| formula | symmetry | theory | result |
|---|---|---|---|
| Zr<sub>2</sub>CN | #194 | r2SCAN meta-GGA | cell volume V (8 atoms) 102.8 Å³ |
| RuTi<sub>3</sub>CN | #38 | HISS | cell volume V 143.1 Å³; number of atoms in the cell 12 |